Calculated properties

[r2SCAN+U] Sm2CuO4 (samarium copper oxide) [Cmce]: density = 7.71 g/cm³, energy above competing phases = -11 meV/atom
[r²SCAN] Sr(N3)F [P-6m2], (11-23) surface: surface energy = 0.42 J/m2
[r²SCAN] Y2Pt4AgAl3 [P-4m2]: field gradient Vzz (Y) = 6.52 ×10²¹ V/m², field gradient's asymmetry (Y) = 0.15, field gradient Vzz (Ag) = -4.36 ×10²¹ V/m², field gradient's asymmetry (Ag) = 0.00
[r²SCAN] La6RhGe2S14 [P1]: electron density of states mass = 1.5 m_e, effective density of conduction states at 300 K = 4.7e+19 per cm³, distance to the next conduction band of its spin = 0.57 eV, distance to the conduction bottom of the other spin = 0.19 eV, hole mass = 5.6 m_e, hole density of states mass = 3.0 m_e
[r²SCAN] MgSiPAs [Cc]: hole mass (harmonic mean over directions) = 0.318 m_e
[HSE06] Ta3Cr8Ga [P3m1]: density of states within about 0.4 eV of the Fermi level = 0.448 states/eV per atom
[r²SCAN] Ba6H8S [R-3]: computed whole band gap of the insulating spin = 3.04 eV
[r2SCAN+U shifted to the HSE06 gap] SrLaCoRuO6 [Pc]: computed onset above band gap = 0.15 eV, onset of direct absorption at 10 per μm = 2.48 eV, direct absorption at 589 nm = 0.00 per μm, efficiency of an ideal solar cell 0.5 μm thick by direct absorption = 14.8 %
[PBEsol] Sn4S7Se [R3m], at 4.5 GPa: volume = 21.5 Å³/atom
[rVV10] C4H5BrClN3 [P-1], at 1.5 GPa (remark: doubtful): hole mass (harmonic mean over directions) = 1.431 m_e
[HSE06+SOC] YAgSe2 [P212121], holes: highest power factor over relaxation time (300 K) = 3.0 ×10¹⁰ W/(m K² s), highest power factor over relaxation time (600 K) = 8.5 ×10¹⁰ W/(m K² s), highest power factor over relaxation time (900 K) = 18 ×10¹⁰ W/(m K² s)
[r²SCAN] MnNi3 on 4H-SiC(000-1): interface energy = 2.06 J/m²